* In2GeF4 (space group I4/mmm): rev-vdW-DF2 unit-cell volume 245.0 Å³, number of formula units Z 2, volume per atom 17.50 Å³